Computed values

DFT-PBEsol gives TiIr2Be (Fm-3m) a volume of the conventional unit cell (16 atoms) of 204.6 Å³. DFT-r2SCAN gives CoYZn (Amm2, no. 38) a volume of the conventional unit cell of 325.1 Å³ and a number of formula units Z of 6. HSEsol predicts that Ga2SrTe4 (Cccm, no. 66) has a volume of the conventional unit cell (Z = 4) of 900.2 Å³ and a volume per atom of 32.15 Å³. DFT-r2SCAN predicts that GeIrReSi2 (Pbcn, no. 60) has a volume of the conventional unit cell (Z = 8) of 587.2 Å³. DFT-PBE predicts that Cr3FeSi4 (R3, no. 146) has a volume of the conventional unit cell (hexagonal axes) of 285.5 Å³, a number of formula units Z of 3 and a volume per atom of 11.90 Å³. PET-OMAD-S+D3(BJ) (machine-learned potential) predicts that Li2HfBr6 (P-31m) has a volume of the conventional unit cell (9 atoms) of 217.9 Å³ and a volume per atom of 24.21 Å³. DFT-PBEsol gives CaMgS2 (Pmmn, no. 59) a volume of the conventional unit cell of 168.3 Å³ and a number of atoms in the cell of 8. DFT-r2SCAN gives CuNbO3 (Cc, no. 9) a volume of the conventional unit cell (Z = 4) of 220.7 Å³ and a volume per atom of 11.04 Å³.